Y3Pd2Sn3 (P-62m)
functional: DFT-r2SCAN
energy of formation: -0.88 eV/atom

SrLiS (P4/nmm)
functional: DFT-r2SCAN
energy of formation: -1.55 eV/atom